- infinite-layer LaNiO2: r²SCAN+U (remark: may be too low, without LO-TO splitting) high-frequency edge of the phonon DOS 607 cm-1